Simulation summary

LaRh2Si2N (No. 139) by DFT (PBEsol) -> minimum optical phonon frequency ω_min at the Γ point (imaginary modes negative) 107.1 1/cm, phonon resistivity ρ_ph perpendicular to c at T = 300 K 29.26 μΩ cm, ρ_c (phonon-limited, 300 K) 25.82 μΩ cm, total EPC strength λ 0.513, electron MFP at 300 K 6.568 nm
NaH2N (No. 113) by HSE06+D3 -> minimum optical phonon frequency ω_min at the Γ point (imaginary modes negative) 137.6 1/cm
SrMgTi2N4 (P4mm) by PET-OMat-S (machine-learned potential) -> minimum optical phonon frequency ω_min at the Γ point (imaginary modes negative) -194.1 1/cm
V4WRu (No. 65) by HSEsol -> minimum optical phonon frequency ω_min at the Γ point (imaginary modes negative) 183.2 1/cm
BaGeTe2 (No. 166) by DFT (PBEsol) -> minimum optical phonon frequency ω_min at the Γ point (imaginary modes negative) 51.23 1/cm, average ε_∞ 13.00, directionally averaged long-wavelength refractive index 3.605
Sc2TiTe4 (No. 65), at the lattice parameters of Sc2HfTe4 by r2SCAN meta-GGA -> minimum optical phonon frequency ω_min at the Γ point (imaginary modes negative) 37.68 1/cm
MoCr7 (No. 139) by r2SCAN meta-GGA -> minimum optical phonon frequency ω_min at the Γ point (imaginary modes negative) 175.8 1/cm
NaMgHgSb (No. 216) by DFT (PBEsol) -> minimum optical phonon frequency ω_min at the Γ point (imaginary modes negative) 64.09 1/cm, lattice thermal conductivity at 300 K, averaged over x, y and z 0.685 W/m-K, κ_l,avg (300 K, no isotope scattering) 0.687 W/m-K
LaCN2I (No. 11) by r2SCAN meta-GGA -> minimum optical phonon frequency ω_min at the Γ point (imaginary modes negative) 75.16 1/cm, average ε_∞ 5.378, directionally averaged long-wavelength refractive index 2.319
RbCu3S2 (No. 12) by DFT (PBEsol) -> minimum optical phonon frequency ω_min at the Γ point (imaginary modes negative) 43.24 1/cm
BeZn3Te4 (No. 160) by HSE06 hybrid DFT -> minimum optical phonon frequency ω_min at the Γ point (imaginary modes negative) 37.46 1/cm
In2SnF4 (No. 139) by r2SCAN+rVV10 -> minimum optical phonon frequency ω_min at the Γ point (imaginary modes negative) -51.22 1/cm
W3S8O (Cmmm) by HSE06 hybrid DFT -> minimum optical phonon frequency ω_min at the Γ point (imaginary modes negative) -538.0 1/cm
Rb2KIrCl6 (No. 87) by PET-MAD-S 1.6 (machine-learned potential) -> minimum optical phonon frequency ω_min at the Γ point (imaginary modes negative) 24.84 1/cm
GaB3Sb2As2 (No. 8) by r2SCAN meta-GGA (remark: doubtful: differences from other cells or methods may come from unequal k-meshes, smearings or other settings) -> minimum optical phonon frequency ω_min at the Γ point (imaginary modes negative) 44.58 1/cm
Cu2Lu2STe3 (C2) by r2SCAN meta-GGA -> minimum optical phonon frequency ω_min at the Γ point (imaginary modes negative) 47.66 1/cm